Simulation summary

[PBE] Ba2CaHf2ZrO9 (Amm2, No. 38): unit cell volume = 439.6 Å³, number of atoms in the cell = 30
[LDA] GeSe (F-43m, No. 216): unit cell volume (Z = 4) = 232.7 Å³, volume per atom = 29.08 Å³
[Stillinger-Weber (force field)] HgSe (Cmc21): cell volume (Z = 4) = 225.2 Å³, volume per atom = 28.15 Å³
[r2SCAN+rVV10] Sc2Sn3N4 (R-3m, No. 166): volume of the conventional unit cell (hexagonal axes) = 411.8 Å³, number of atoms in the cell = 27
[r2SCAN] SnGeF6 (R-3, No. 148): unit-cell volume (hexagonal axes) = 370.3 Å³, number of formula units Z = 3
[vdW-DF-C09] SbBPAs (R3m, No. 160): conventional cell volume (hexagonal axes, Z = 3) = 223.7 Å³
[r2SCAN] NbPtGe (Pnma, No. 62): cell volume = 192.3 Å³, number of formula units Z = 4
[SevenNet-0 (machine-learned potential)] HfTiN2 (P-6m2, No. 187): unit-cell volume = 42.86 Å³, number of formula units Z = 1
[r2SCAN] YNi4Cd (F-43m, No. 216): unit cell volume (24 atoms) = 338.5 Å³
[PBEsol] BaSn2O3 (Imma, No. 74): volume of the conventional unit cell (Z = 4) = 504.8 Å³, volume per atom = 21.03 Å³
[r2SCAN] Heusler CuAuZn2 (Fm-3m): unit cell volume = 226.2 Å³, number of formula units Z = 4
[SG4] Zr6GaSi (Pm-3, No. 200): unit-cell volume = 158.6 Å³, number of formula units Z = 1, volume per atom = 19.83 Å³
[EAM (force field)] Ti2TaMoCo12 (Fmm2, No. 42): unit cell volume = 793.7 Å³, number of atoms in the cell = 64
[PET-OMAD-S (machine-learned potential)] Cu2TlSe2 (I4/mmm, No. 139): cell volume V = 201.2 Å³, number of formula units Z = 2
[HSE06+D3] Hg3AsS4Cl (P63mc, No. 186): unit-cell volume = 419.9 Å³, number of atoms in the cell = 18
[r2SCAN] SrMgZnGa2 (I-4m2): cell volume = 219.0 Å³, number of atoms in the cell = 10
[PBE] Ba2CdSb2 (Cmc21, No. 36): unit cell volume (20 atoms) = 776.8 Å³
[HSE06] γ'-MoC: unit cell volume = 81.84 Å³, number of atoms in the cell = 8
[PBEsol] Mo3AlCN (P-3m1, No. 164): cell volume = 143.9 Å³, number of atoms in the cell = 12, volume per atom = 11.99 Å³
[PBEsol] Fe2Rh6Al3Ga (I4mm, No. 107): unit cell volume = 314.6 Å³, number of formula units Z = 2
[HISS+SOC] CaB2Te4 (Cccm, No. 66): cell volume V = 750.0 Å³, number of formula units Z = 4
[r2SCAN] Eu6Cl3F11 (Pm, No. 6): cell volume (20 atoms) = 348.8 Å³
[PBEsol] InGa3As4 (Amm2, No. 38): volume of the conventional unit cell = 388.4 Å³, number of formula units Z = 2
[r2SCAN] ZnTlInSnP4 (I-4, No. 82): volume of the unit cell (16 atoms) = 392.9 Å³, volume per atom = 24.55 Å³